{"formula": "monoclinic BiNi₂PO₇", "sg": "#8", "case": "in the Ni₂VPO₇ lattice", "xc": "PBEsol", "wavenumber of the lowest-lying optical phonon at the Brillouin zone centre (negative if imaginary) [1/cm]": 26.66}